Computed values

r²SCAN+rVV10 run on Co₃MnSe₄ (space group P4/nmm, no. 129) finished: cell volume V (48 atoms) = 908.2 Å³
DFT (PBEsol) run on NaCaScF₆ (space group P3, no. 143) finished: cell volume V (Z = 1) = 100.4 Å³
r²SCAN+rVV10 run on Ba₂CaCl₆ (space group Immm, no. 71) finished: cell volume V = 534.4 Å³, number of formula units Z = 2, volume per atom = 29.69 Å³
PET-OMAD-S (machine-learned potential) run on ZrTiSi₂O₈ (space group Immm, no. 71) finished: cell volume V = 232.5 Å³, number of formula units Z = 2
r2SCAN meta-GGA run on Li₂AgAuTiS₄ (space group I222, no. 23) finished: cell volume V = 374.7 Å³, number of atoms in the cell = 18, volume per atom = 20.82 Å³
r2SCAN meta-GGA run on V4Rh4ZnIn3 (space group I4mm) finished: cell volume V = 384.4 Å³, number of formula units Z = 2, volume per atom = 16.02 Å³
r2SCAN meta-GGA run on Zn₃CdSi₄As₆Sb₂ (space group P1, no. 1) finished: cell volume V = 377.0 Å³, number of atoms in the cell = 16, volume per atom = 23.56 Å³
r²SCAN+rVV10 run on FeSc₂O₅H (space group P3̄m1, no. 164) finished: cell volume V (18 atoms) = 191.5 Å³
DFT (PBEsol) run on Mg₄SSeTe₂ (space group Pmm2, no. 25) finished: cell volume V = 228.1 Å³, number of atoms in the cell = 8
DFT (PBE) run on BaY₂Au₃Ge₃ (space group P3m1, no. 156) finished: cell volume V (9 atoms) = 212.7 Å³
MACE-MPA-0 (machine-learned potential) run on NbMnSb (space group P4/nmm) finished: cell volume V = 108.3 Å³, number of atoms in the cell = 6, volume per atom = 18.04 Å³
optB86b-vdW run on IrRhAgGa (space group F4̄3m, no. 216) finished: cell volume V (Z = 4) = 235.6 Å³
HSE06 hybrid DFT run on Mg₃SSe₂ (space group P3m1, no. 156) finished: cell volume V = 300.0 Å³, number of formula units Z = 2, volume per atom = 25.00 Å³
r2SCAN meta-GGA run on Mg₂Ru₃TaO₁₂ (space group I4₁md, no. 109) finished: cell volume V = 783.4 Å³, number of formula units Z = 4
DFT (PBEsol) run on Cu2Zn4GeSi (space group P-6m2) finished: cell volume V = 115.9 Å³, number of atoms in the cell = 8
r2SCAN meta-GGA run on Ti4Co9Al3 (space group Pm-3m) finished: cell volume V (16 atoms) = 197.1 Å³, volume per atom = 12.32 Å³
DFT (PBEsol) run on SnSi₇C₃Ge₅ (space group R3m, no. 160) finished: cell volume V (hexagonal axes) = 843.3 Å³, number of formula units Z = 3
HSE06 hybrid DFT run on Be₂Zn₃CdSe₃STe₂ (space group P1, no. 1) finished: cell volume V = 276.3 Å³, number of atoms in the cell = 12
r²SCAN+rVV10 run on 3R-MoSSe (space group R3m) finished: cell volume V (hexagonal axes) = 173.5 Å³, number of formula units Z = 3
vdW-DF run on Ga₃P₂Bi (space group P3m1, no. 156) finished: cell volume V = 159.6 Å³, number of formula units Z = 1
r²SCAN+rVV10 run on BaSrPH (space group C2/m, no. 12) finished: cell volume V = 423.4 Å³, number of formula units Z = 4
r2SCAN meta-GGA run on Cr3Si-type Nb₃Si finished: cell volume V (Z = 2) = 132.5 Å³
r²SCAN+rVV10 run on Ge₅Se₂ (space group Cmmm, no. 65) finished: cell volume V (Z = 4) = 722.7 Å³
r2SCAN meta-GGA run on RuGa₂Al₆ (space group P6̄2m, no. 189) finished: cell volume V (Z = 1) = 142.2 Å³, volume per atom = 15.80 Å³